Calculated properties

In4N2PAs (#82), ε_biax = +1.5% in the (001) plane; r²SCAN; softest optical mode frequency at q = 0 (negative if unstable) 74.76 cm^-1
Ga3BN2P2 (P3m1), on the lattice of Al3BN2P2; MACE-MPA-0 (machine-learned potential); softest optical mode frequency at q = 0 (negative if unstable) 58.11 cm^-1
Rb4AuBr2Cl (#10); PET-OMAD-S (machine-learned potential); softest optical mode frequency at q = 0 (negative if unstable) 28.99 cm^-1
Ni2SnO4 (#227), at the lattice parameters of Ni2GeO4; PBEsol; softest optical mode frequency at q = 0 (negative if unstable) 127.5 cm^-1